{"compound": "CoGa2Al6", "space_group": "P-62m", "method": "PBEsol+DMFT", "electronic specific-heat coefficient γ [mJ/(mol K²)]": 5.571}
{"compound": "MgAu3Zn2", "space_group": "P4/mmm, #123", "method": "DFT (r2SCAN)", "energy above the convex hull [meV/atom]": 7, "cohesive energy (E_coh) [eV/atom]": 2.84, "D(E_F) [per eV per atom]": 0.23, "γ_band [mJ/(mol K²)]": 3.24, "crystal density [g cm⁻³]": 12.73, "SOC-corrected formation energy [eV/atom]": -0.365}